First-principles data

Within PET-OMat-S (machine-learned potential), Al2Ga3N4P (Imm2) is found to have a longitudinal acoustic velocity (polycrystalline average) of 7.437 km/s, a S-wave velocity of the polycrystalline material of 4.276 km/s and a Debye characteristic temperature from elastic data of 604.1 K. Ag2MnF8 (C2/m) was studied in r²SCAN+U, where its G-modulus equals 14.5 GPa, its Young's modulus of elasticity equals 39.4 GPa, its Poisson's coefficient ν equals 0.36, its volumetric mass density equals 4.86 g/cm^3, its inverse volume compressibility equals 42.3 GPa and its universal anisotropy equals 7.2. Within r2SCAN meta-GGA, CdFePa2O8 (I-4) is found to have an energy above hull (E_hull) of 91 meV atom⁻¹, an atomisation energy per atom of 6.20 eV per atom, a volumetric mass density of 8.19 g/cm^3 and a formation enthalpy with spin-orbit coupling of -2.779 eV per atom. Within HSE06 hybrid DFT, RaZn2O3 (I4/mmm) is found to have a computed energy gap of 2.63 eV. (TiO2)0.953(Al2O3)0.047 glass was studied in r²SCAN+rVV10 (remark: a learned potential made the glass; this method failed its lab check; its conductivities tend to be low), where its Allen–Feldman thermal conductivity κAF at T = 600 K equals 1.52 W m-1 K-1. La4TiSn8 (Pmm2) was studied in r2SCAN meta-GGA, where its 5d orbital population per La atom (occupied states) equals 2.2, its mean energy of the filled lanthanum 5d states measured from the Fermi level equals -1.98 eV, its 4f orbital population per La atom (occupied states) equals 0.1, its mean energy of the filled lanthanum 4f states measured from the Fermi level equals -1.26 eV, its 3d orbital population per Ti atom (occupied states) equals 2.9 and its mean energy of the filled titanium 3d states measured from the Fermi level equals -1.44 eV. AgAsSe2 (C2/c) was studied in r²SCAN+rVV10, where its G-modulus equals 12 GPa and its Young's modulus of elasticity equals 32 GPa. Vanadium incorporated on the Sc sublattice in BaSc2Si3O10 (P2_1/m) was studied in r²SCAN with HSE06 band edges (remark: further charges may be stable), where its (2+/+) CTL above the VBM equals 1.38 eV, its (2+/+) CTL below the CBM equals 5.46 eV, its (+/0) CTL above the VBM equals 2.46 eV, its (+/0) CTL below the CBM equals 4.38 eV, its (0/-) CTL above the VBM equals 4.48 eV and its (0/-) CTL below the CBM equals 2.36 eV.